Computed values

We ran r²SCAN on Sr2CaZn9 in R-3m, No. 166 and found that its Fermi-level DOS projected onto Sr 4d orbitals (per eV per Sr atom) is 0.74, its Fermi-level DOS projected onto Ca 3d orbitals (per eV per Ca atom) is 0.64 and its Fermi-level DOS projected onto Zn 3d orbitals (per eV per Zn atom) is 0.008.
When HfPt5 in Cmmm, No. 65 is calculated with r²SCAN, the Fermi-level DOS projected onto Hf 5d orbitals (per eV per Hf atom) is 0.23 and the Fermi-level DOS projected onto Pt 5d orbitals (per eV per Pt atom) is 0.63.
When YZrAu in P21/m, No. 11 is calculated with r²SCAN, the Fermi-level DOS projected onto Y 4d orbitals (per eV per Y atom) is 0.87, the Fermi-level DOS projected onto Zr 4d orbitals (per eV per Zr atom) is 1.02 and the Fermi-level DOS projected onto Au 5d orbitals (per eV per Au atom) is 0.062.
We ran r²SCAN on SrScPt2Cu in I-4m2, No. 119 and found that its Fermi-level DOS projected onto Sr 4d orbitals (per eV per Sr atom) is 0.43, its Fermi-level DOS projected onto Sc 3d orbitals (per eV per Sc atom) is 0.73, its Fermi-level DOS projected onto Pt 5d orbitals (per eV per Pt atom) is 0.14 and its Fermi-level DOS projected onto Cu 3d orbitals (per eV per Cu atom) is 0.15.
When CoNi2Pt in P4/mmm, No. 123 is calculated with r²SCAN, the Fermi-level DOS projected onto Co 3d orbitals (per eV per Co atom) is 1.18, the Fermi-level DOS projected onto Ni 3d orbitals (per eV per Ni atom) is 0.81 and the Fermi-level DOS projected onto Pt 5d orbitals (per eV per Pt atom) is 0.41.
When LuV6Sn6 in P6/mmm is calculated with r²SCAN, the Fermi-level DOS projected onto Lu 5d orbitals (per eV per Lu atom) is 0.14, the Fermi-level DOS projected onto Lu 4f orbitals (per eV per Lu atom) is 0.001, the Fermi-level DOS projected onto V 3d orbitals (per eV per V atom) is 0.49, the Fermi-level DOS projected onto Sn 5s orbitals (per eV per Sn atom) is 0.011 and the Fermi-level DOS projected onto Sn 5p orbitals (per eV per Sn atom) is 0.092.
We ran r²SCAN+rVV10 on CsInNpSe3 in P21/m, No. 11 and found that its Fermi-level DOS projected onto In 5s orbitals (per eV per In atom) is 0.12, its Fermi-level DOS projected onto In 5p orbitals (per eV per In atom) is 0.087, its Fermi-level DOS projected onto Np 6d orbitals (per eV per Np atom) is 0.077, its Fermi-level DOS projected onto Np 5f orbitals (per eV per Np atom) is 0.81 and its Fermi-level DOS projected onto Se 4p orbitals (per eV per Se atom) is 0.19.
We ran r²SCAN on HfCuAl5 in P4/mmm, No. 123 and found that its Fermi-level DOS projected onto Hf 5d orbitals (per eV per Hf atom) is 0.85, its Fermi-level DOS projected onto Cu 3d orbitals (per eV per Cu atom) is 0.14 and its Fermi-level DOS projected onto Al 3p orbitals (per eV per Al atom) is 0.25.
We ran r²SCAN on Co6NiAs4 in P-6m2, No. 187 and found that its Fermi-level DOS projected onto Co 3d orbitals (per eV per Co atom) is 0.64, its Fermi-level DOS projected onto Ni 3d orbitals (per eV per Ni atom) is 0.19, its Fermi-level DOS projected onto As 4s orbitals (per eV per As atom) is 0.028 and its Fermi-level DOS projected onto As 4p orbitals (per eV per As atom) is 0.13.
When Ni5Pt6Zn in Cmmm, No. 65 is calculated with r²SCAN, the Fermi-level DOS projected onto Ni 3d orbitals (per eV per Ni atom) is 1.12, the Fermi-level DOS projected onto Pt 5d orbitals (per eV per Pt atom) is 0.50 and the Fermi-level DOS projected onto Zn 3d orbitals (per eV per Zn atom) is 0.015.
When RuSnSb6 in C2/m, No. 12 is calculated with r²SCAN+rVV10, the Fermi-level DOS projected onto Ru 4d orbitals (per eV per Ru atom) is 0.50, the Fermi-level DOS projected onto Sn 5s orbitals (per eV per Sn atom) is 0.15, the Fermi-level DOS projected onto Sn 5p orbitals (per eV per Sn atom) is 0.063, the Fermi-level DOS projected onto Sb 5s orbitals (per eV per Sb atom) is 0.039 and the Fermi-level DOS projected onto Sb 5p orbitals (per eV per Sb atom) is 0.23.
When CaY6Te8 in Fm-3m is calculated with r²SCAN+rVV10, the Fermi-level DOS projected onto Ca 3d orbitals (per eV per Ca atom) is 0.16, the Fermi-level DOS projected onto Y 4d orbitals (per eV per Y atom) is 0.63, the Fermi-level DOS projected onto Te 5s orbitals (per eV per Te atom) is 0.004 and the Fermi-level DOS projected onto Te 5p orbitals (per eV per Te atom) is 0.057.
We ran r²SCAN on HfZr2Ni2Pd2P4 in Pm, No. 6 and found that its Fermi-level DOS projected onto Hf 5d orbitals (per eV per Hf atom) is 0.23, its Fermi-level DOS projected onto Zr 4d orbitals (per eV per Zr atom) is 0.32, its Fermi-level DOS projected onto Ni 3d orbitals (per eV per Ni atom) is 0.22, its Fermi-level DOS projected onto Pd 4d orbitals (per eV per Pd atom) is 0.094 and its Fermi-level DOS projected onto P 3p orbitals (per eV per P atom) is 0.081.
We ran r²SCAN on YCuZn4 in Pmma and found that its Fermi-level DOS projected onto Y 4d orbitals (per eV per Y atom) is 1.05, its Fermi-level DOS projected onto Cu 3d orbitals (per eV per Cu atom) is 0.065 and its Fermi-level DOS projected onto Zn 3d orbitals (per eV per Zn atom) is 0.009.
When PdAgAu in I4mm, No. 107 is calculated with r²SCAN, the Fermi-level DOS projected onto Pd 4d orbitals (per eV per Pd atom) is 0.49, the Fermi-level DOS projected onto Ag 4d orbitals (per eV per Ag atom) is 0.054 and the Fermi-level DOS projected onto Au 5d orbitals (per eV per Au atom) is 0.098.
When Y5Ru2Ga in I4/mcm, No. 140 is calculated with r²SCAN, the Fermi-level DOS projected onto Y 4d orbitals (per eV per Y atom) is 0.69, the Fermi-level DOS projected onto Ru 4d orbitals (per eV per Ru atom) is 0.38, the Fermi-level DOS projected onto Ga 4s orbitals (per eV per Ga atom) is 0.019 and the Fermi-level DOS projected onto Ga 4p orbitals (per eV per Ga atom) is 0.42.
When Ir5Zn in P4/mmm, No. 123 is calculated with r²SCAN, the Fermi-level DOS projected onto Ir 5d orbitals (per eV per Ir atom) is 1.00 and the Fermi-level DOS projected onto Zn 3d orbitals (per eV per Zn atom) is 0.030.
We ran r²SCAN on Hf2ZrSnN in Cmcm, No. 63 and found that its Fermi-level DOS projected onto Hf 5d orbitals (per eV per Hf atom) is 0.58, its Fermi-level DOS projected onto Zr 4d orbitals (per eV per Zr atom) is 0.71, its Fermi-level DOS projected onto Sn 5s orbitals (per eV per Sn atom) is 0.016, its Fermi-level DOS projected onto Sn 5p orbitals (per eV per Sn atom) is 0.18 and its Fermi-level DOS projected onto N 2p orbitals (per eV per N atom) is 0.056.
We ran r²SCAN on YAg8Ga4 in I4/mmm, No. 139 and found that its Fermi-level DOS projected onto Y 4d orbitals (per eV per Y atom) is 1.04, its Fermi-level DOS projected onto Ag 4d orbitals (per eV per Ag atom) is 0.051, its Fermi-level DOS projected onto Ga 4s orbitals (per eV per Ga atom) is 0.065 and its Fermi-level DOS projected onto Ga 4p orbitals (per eV per Ga atom) is 0.32.
We ran r²SCAN on PdPt3Ge4 in Pm, No. 6 and found that its Fermi-level DOS projected onto Pd 4d orbitals (per eV per Pd atom) is 0.19, its Fermi-level DOS projected onto Pt 5d orbitals (per eV per Pt atom) is 0.20, its Fermi-level DOS projected onto Ge 4s orbitals (per eV per Ge atom) is 0.080 and its Fermi-level DOS projected onto Ge 4p orbitals (per eV per Ge atom) is 0.18.
When TlNiAtO6 in P312, No. 149 is calculated with r²SCAN+U, the Fermi-level DOS projected onto Tl 6s orbitals (per eV per Tl atom) is 0.015, the Fermi-level DOS projected onto Tl 6p orbitals (per eV per Tl atom) is 0.005, the Fermi-level DOS projected onto Ni 3d orbitals (per eV per Ni atom) is 0.26, the Fermi-level DOS projected onto At 6p orbitals (per eV per At atom) is 0.003 and the Fermi-level DOS projected onto O 2p orbitals (per eV per O atom) is 0.13.
We ran r²SCAN on inverse perovskite Ti3InC and found that its Fermi-level DOS projected onto Ti 3d orbitals (per eV per Ti atom) is 0.99, its Fermi-level DOS projected onto In 5s orbitals (per eV per In atom) is 0.00, its Fermi-level DOS projected onto In 5p orbitals (per eV per In atom) is 0.023 and its Fermi-level DOS projected onto C 2p orbitals (per eV per C atom) is 0.028.
When CaZn2Sn2 in P21/m is calculated with r²SCAN, the Fermi-level DOS projected onto Ca 3d orbitals (per eV per Ca atom) is 0.13, the Fermi-level DOS projected onto Zn 3d orbitals (per eV per Zn atom) is 0.005, the Fermi-level DOS projected onto Sn 5s orbitals (per eV per Sn atom) is 0.029 and the Fermi-level DOS projected onto Sn 5p orbitals (per eV per Sn atom) is 0.19.
We ran r²SCAN on CuSnAs2 in Pmn21, No. 31 and found that its Fermi-level DOS projected onto Cu 3d orbitals (per eV per Cu atom) is 0.34, its Fermi-level DOS projected onto Sn 5s orbitals (per eV per Sn atom) is 0.035, its Fermi-level DOS projected onto Sn 5p orbitals (per eV per Sn atom) is 0.13, its Fermi-level DOS projected onto As 4s orbitals (per eV per As atom) is 0.034 and its Fermi-level DOS projected onto As 4p orbitals (per eV per As atom) is 0.55.